Simulation summary

* tetragonal ZrCu2Si2 (I4/mmm): r2SCAN meta-GGA ρ(300 K) for 8 nm × 8 nm wire (r2SCAN, SOC-corrected where applicable) 65.9 uOhm cm, r2SCAN Drude scattering time τ of electrons at 300 K, including any SOC correction 20.9 fs, phonon-limited resistivity at 77 K from the Ziman formula (r2SCAN, including any spin-orbit correction) 3.54 uOhm cm, unscreened plasma frequency (r2SCAN, spin-orbit corrected where applicable) 3.00 eV, temperature coefficient of resistivity (TCR) due to electron-phonon scattering at 300 K 0.379 % per K, ρ_max/ρ_min over directions (r2SCAN, SOC-corrected where applicable) 1.20
* Sc5N4 (I4/m), spin-orbit: if heavy: r2SCAN meta-GGA ρ(300 K) for 8 nm × 8 nm wire (r2SCAN, SOC-corrected where applicable) 42.8 uOhm cm